Simulation summary

Within DFT (r2SCAN), trigonal Cd6Zn2Se5Te3 (space group P3m1) is found to have a unit cell volume of 473.1 Å³ and a number of formula units Z of 1.

Within Hartree-Fock, tetragonal ZrTiPd2Si2 (space group P-4m2) is found to have a unit cell volume of 109.6 Å³ and a number of formula units Z of 1.

MgGa4O7 (space group C2/c) was studied in DFT (r2SCAN), where its unit cell volume (48 atoms) equals 588.8 Å³.

A15 Ti3Pd was studied in hybrid DFT (HSE06), where its unit cell volume equals 127.5 Å³ and its number of atoms in the cell equals 8.

orthorhombic CaY2Au2AgIn3 (space group Imm2) was studied in DFT (r2SCAN), where its unit cell volume equals 829.7 Å³, its number of atoms in the cell equals 36 and its volume per atom equals 23.05 Å³.

orthorhombic Ca3PbSe4 (space group Imma) was studied in DFT (PBEsol), where its unit cell volume equals 842.1 Å³ and its number of formula units Z equals 4.

Within hybrid DFT (HSE06), tetragonal LaNiGe (space group I4_1md) is found to have a unit cell volume of 252.9 Å³, a number of formula units Z of 4 and a volume per atom of 21.08 Å³.

TaRuO4 (space group Pmn21) was studied in SevenNet-0 (machine-learned potential), where its unit cell volume (12 atoms) equals 138.4 Å³.